formula & space group & functional & reflectance at 450 nm [%] & reflectance at 550 nm [%] & reflectance at 633 nm [%] & reflectance at 650 nm [%] \\
\hline
Ca$_{2}$GaAl$_{7}$ & P4mm, No. 99 & r2SCAN meta-GGA & 63 & 60 & 59 & 58 \\